r²SCAN predicts that L21 SnNi2Sc has an average self-force constant of Sc of 142 N/m, an average self-force constant of Ni of 62 N/m and an average self-force constant of Sn of 153 N/m.

LDA gives Mg2ZnGeO4 (C2/m) an effective mass of electrons of 0.77 m₀.

r²SCAN gives Pd9NbSc2 (No. 123) a calculated band-gap energy of 0.00 eV.

r²SCAN gives L12 RhMn3 (No. 221) (remark: metallic, and in good metals electrons carry most of the heat) a K/G of 1.62, a vl of 5.41 km/s, a shear sound velocity of 3.15 km/s, a vm of 3.49 km/s, a TD of 431 K and a minimum phonon thermal conductivity of 1.1 W/m-K.

LDA gives Ni4ZrMg (No. 216) a volume of 12.6 Å³ per atom.

r²SCAN+rVV10 predicts that C8H9N3O (No. 2) has a dE_g/dP of -76.7 meV/GPa, a calculated band gap volume deformation potential of 0.97 eV, a calculated rate of change of the minimum vertical gap with the natural logarithm of volume of 0.85 eV and a bulk modulus B of 12.6 GPa.

HSE06 + SOC gives InAs0.5625P0.375Sb0.0625/InAs0.9375P0.0625 on GaSb(001) a conduction band offset of the second layer with respect to the first layer of -0.132 eV, a valence band offset of the first layer with respect to the second layer of -0.006 eV, a calculated band gap Eg of the first layer of 0.441 eV and a calculated band gap Eg of the second layer of 0.303 eV.

HSE06 predicts that MgCaOS (No. 29) has a calculated direct band gap of 4.15 eV and a calculated band gap with SOC of 4.10 eV.

r²SCAN+U predicts that NiZnMg2O4 (No. 10) has an energy offset ΔE to the next same-spin valence band of 0.00 eV.

r²SCAN predicts that CaN2 (I4/mmm) has a √⟨v_F²⟩ of 2.44 10⁵ m/s.

HSE06 predicts that Ni5Zn (No. 65) has a magnetic moment per atom of 0.57 μB/atom.

r²SCAN+rVV10 with HSE06 band edges gives a N monovacancy in C4H7ClN2Na2O4S (No. 74) a donor level (+/0) above Ev of 1.21 eV, a donor level (+/0) below Ec of 2.64 eV, an acceptor level (0/-) above Ev of 2.77 eV and an acceptor level (0/-) below Ec of 1.08 eV.

r²SCAN+U predicts that CaMoSbO6 (C2/c) has a dE_g/dP of -10.5 meV/GPa, a calculated band gap volume deformation potential of 0.95 eV, a calculated rate of change of the minimum vertical gap with the natural logarithm of volume of 0.63 eV, a log-log slope of magnetic moment versus volume of 0.25 and a bulk modulus B of 90.8 GPa.

PBEsol predicts that Mg2Cd3SeS4 (Cm) has a static εr of 8.5.

r²SCAN gives the (1 0 0) surface plane of Heusler SnPd2Y (terminated by YSn over 2 Pd) a WF of 3.31 eV.

HSE06 gives Ge–Te glass (23 at.% Ge and 77 at.% Te) (remark: a learned potential made the glass) a calculated band gap Eg excluding band-tail states of 1.189 eV.

QSGW with the vertex predicts that CdSb-type zinc monoantimonide (on the r2SCAN structure) has a calculated direct band gap of 0.93 eV.

HSE06 + SOC gives electrons in Cu2CdGeTe4 (I-42m) a peak τ-scaled power factor σS²/τ at 300 K of 4.5 ×10¹⁰ W/(m K² s), a peak τ-scaled power factor σS²/τ at 600 K of 12 ×10¹⁰ W/(m K² s) and a peak τ-scaled power factor σS²/τ at 900 K of 21 ×10¹⁰ W/(m K² s).

r²SCAN with HSE06 band edges gives a substitutional N impurity at the O site in monazite-type bismuth phosphate (site 4e at 0.35 0.6 0.04, in the growth that favours it most) a defect formation energy at mid-gap of 1.66 eV.

r²SCAN gives chlorosodalite (Al3Na4Si3O12Cl) an elastic shear modulus of 30.6 GPa, a Young's modulus of 78.3 GPa, a Poisson's ratio of 0.28, a ρ of 2.31 g/cc, a bulk modulus B of 59.1 GPa and a universal anisotropy of 0.16. In experiments on it, the density is 2.3 g/cm³ (sodalite, calculated from X-ray cell) and the bulk modulus is 49 GPa (sodalite).

HSE06 predicts that CdHgTe2 (No. 8) has a calculated band-gap energy of 0.72 eV.

r²SCAN gives Pt6Si5 (No. 11) (remark: metallic, and in good metals electrons carry most of the heat) a Wiedemann–Franz estimate of the electron thermal conductivity in PBEsol at 300 K of 17 W/m-K, a K/G of 2.53, a vl of 4.83 km/s, a shear sound velocity of 2.46 km/s, a vm of 2.75 km/s, a TD of 330 K and a minimum phonon thermal conductivity of 0.88 W/m-K.

r²SCAN gives TlYSSe (No. 187) a lowest optical-branch frequency at the BZ center (negative for an imaginary mode) of 33.10 cm^-1, a direction-averaged optical dielectric constant of 6.899, a zero-frequency electronic refractive index (directional average) of 2.627 and an optical anisotropy Δn (ne − no) of 0.129.

r²SCAN+rVV10 gives Ba2Po3 (No. 2) an EFG tensor eigenvalue Vzz for Ba of 6.02 ×10²¹ V/m², an EFG asymmetry parameter η at the Ba site of 0.10, a Ba quadrupolar coupling constant CQ (absolute value) of 34.3 MHz and a highest zero-field quadrupole resonance frequency of the Ba nuclei of 17.2 MHz.

r²SCAN predicts that ScCuNd2S5 (No. 36) has an EFG tensor eigenvalue Vzz for Cu of 4.74 ×10²¹ V/m², an EFG asymmetry parameter η at the Cu site of 0.23, a Cu quadrupolar coupling constant CQ (absolute value) of 25.2 MHz, a highest zero-field quadrupole resonance frequency of the Cu nuclei of 12.7 MHz, an EFG tensor eigenvalue Vzz for Sc of -2.46 ×10²¹ V/m² and an EFG asymmetry parameter η at the Sc site of 0.48.

r²SCAN predicts that AgHf2Mg (No. 99) has an elastic constant C11 of 168 GPa, an elastic constant C12 of 26.6 GPa, an elastic constant C13 of 68.1 GPa, an elastic constant C33 of 120 GPa, an elastic constant C44 of 74.3 GPa and an elastic constant C66 of 36.6 GPa.

r²SCAN gives GaCo2La2 (No. 71) a Co quadrupolar coupling constant CQ (absolute value) of 43.6 MHz, a highest zero-field quadrupole resonance frequency of the Co nuclei of 8.88 MHz, an EFG tensor eigenvalue Vzz for Ga of 8.18 ×10²¹ V/m², an EFG asymmetry parameter η at the Ga site of 0.52, a Ga quadrupolar coupling constant CQ (absolute value) of 33.8 MHz and a highest zero-field quadrupole resonance frequency of the Ga nuclei of 17.7 MHz.

PBEsol predicts that weberite-type NbLa3O7 (No. 62) (+1.2% biaxial strain in the (100) plane) (remark: without LO-TO splitting) has a top zone-centre optical mode of 822 cm^-1.

r²SCAN+rVV10 predicts that NiCa (No. 194) has a volume-normalized absorption cross section of a small nanosphere in water (400–700 nm) of 23 μm²/μm³ and a volume-normalized absorption cross section of a small nanosphere in water (700–1350 nm) of 9.9 μm²/μm³.

HSE06+D3 predicts that Lu2S2BrI (Pmm2) has a lowest optical-branch frequency at the BZ center (negative for an imaginary mode) of 42.85 cm^-1.

PBEsol predicts that Ir4Fe3Si (No. 139) (remark: not the ground state) has a transverse elastic wave velocity in the polycrystal of 2.623 km/s and a Debye temperature derived from elastic moduli of 373.4 K.

r²SCAN gives Mg23La6As (No. 225) a SC gap of 0.060 meV, a London magnetic penetration depth of 110 nm, a SC coherence length (ξ) of 580 nm, a phonon-enhanced Sommerfeld coefficient of 81 mJ/(K² mol of formula units), a total DOS at the Fermi level (both spins) of 0.80 per eV per atom and a plasma energy ħω_p of 2.1 eV.